{"formula": "LuO8Ta2Y", "sg": "P2", "xc": "SevenNet-l3i5 (machine-learned potential)", "volume of the conventional unit cell (12 atoms) [Å³]": 151.8}
{"formula": "MoPt3", "sg": "P4/mmm", "xc": "optB88-vdW", "volume of the conventional unit cell [Å³]": 62.41, "number of atoms in the cell": 4}
{"formula": "NaBiO2", "sg": "C2/c", "xc": "r2SCAN+rVV10", "volume of the conventional unit cell (Z = 4) [Å³]": 241.9}
{"formula": "CsFeTe3Zr", "sg": "Cmcm", "xc": "DFT-r2SCAN", "volume of the conventional unit cell (24 atoms) [Å³]": 792.7}
{"formula": "BaVSi2O7", "sg": "I4/m", "xc": "r2SCAN+U", "volume of the conventional unit cell (Z = 4) [Å³]": 571.6}
{"formula": "HfNZn", "sg": "Pc", "xc": "DFT-r2SCAN", "volume of the conventional unit cell [Å³]": 1002, "number of atoms in the cell": 78}
{"formula": "indium", "sg": "Pm-3m", "xc": "DFT-PBE", "remark": "doubtful", "volume of the conventional unit cell (1 atom) [Å³]": 28.91}
{"formula": "Hf5Mo2", "sg": "I4/mmm", "xc": "DFT-r2SCAN", "volume of the conventional unit cell (Z = 2) [Å³]": 283.6}
{"formula": "CaP2GeO6", "sg": "R-3", "xc": "AM05", "remark": "doubtful: the cell's symmetry or starting geometry may have kept it from a lower structure", "volume of the conventional unit cell (hexagonal axes, Z = 3) [Å³]": 405.3}
{"formula": "AsBr5CsRb", "sg": "Imm2", "xc": "PET-OMat-S (machine-learned potential)", "volume of the conventional unit cell [Å³]": 661.1, "number of atoms in the cell": 16}
{"formula": "Al5In3N8", "sg": "Pm", "xc": "DFT-PBEsol", "volume of the conventional unit cell [Å³]": 195.4, "number of atoms in the cell": 16, "volume per atom [Å³]": 12.21}
{"formula": "NaNb6Se8", "sg": "P-3", "xc": "DFT-r2SCAN", "volume of the conventional unit cell [Å³]": 308.4, "number of atoms in the cell": 15, "volume per atom [Å³]": 20.56}
{"formula": "LuO8ScTa2", "sg": "P2", "xc": "MS-PBEl", "volume of the conventional unit cell [Å³]": 147.8, "number of atoms in the cell": 12}
{"formula": "SiSn", "sg": "Pmma", "xc": "DFT-PBE", "volume of the conventional unit cell [Å³]": 110.5, "number of atoms in the cell": 4, "volume per atom [Å³]": 27.63}
{"formula": "HZO", "sg": "Cmmm", "xc": "DFT-PBE", "volume of the conventional unit cell (12 atoms) [Å³]": 155.5, "volume per atom [Å³]": 12.96}
{"formula": "Ni4SiGe3", "sg": "R3", "xc": "DFT-PBE", "volume of the conventional unit cell (hexagonal axes) [Å³]": 308.2, "number of formula units Z": 3}